First-principles data

With DFT-r2SCAN, we obtain for Y11Pd4Al9 (#65) a net moment of 0.00 μB/formula unit.
With DFT-r2SCAN, we obtain for Y3Zr2Sn2Bi (#63) (remark: the magnetic order is undecided) a net moment of 0.26 μB/formula unit.
Calculations on Mo2O2IBr3 (#1) with rVV10 (remark: doubtful: it relaxed to a cell whose proportions differ from the given one's by over 8%; another spin order may be lower) yield a net moment of 2.33 μB/formula unit.
With DFT-r2SCAN, we obtain for ThCr2B6 (#71) a net moment of 0.00 μB/formula unit.
With DFT-r2SCAN, we obtain for Ti6AuSb (#200) a net moment of 0.00 μB/formula unit.
With DFT-r2SCAN, we obtain for KNaTiF6 (#19) a net moment of 0.00 μB/formula unit.
With rSCAN, we obtain for RhCo3 (#187) a net moment of 6.21 μB/formula unit.
Calculations on silver metasilicate (Ag2SiO3) (#36) with r²SCAN+rVV10 yield a net moment of 0.00 μB/formula unit.
Calculations on Fr4OsO6 (R-3c) with DFT-r2SCAN yield a net moment of 0.00 μB/formula unit.
With DFT-r2SCAN, we obtain for Sc2RhO5 (#31) (remark: the magnetic order is undecided) a net moment of 0.15 μB/formula unit.
Calculations on VTaO4 (#115) with PW91 (remark: another spin order may be lower) yield a net moment of 2.00 μB/formula unit.
Calculations on Cs2AgAlF6 (P4/mmm) with DFT-r2SCAN yield a net moment of 0.00 μB/formula unit.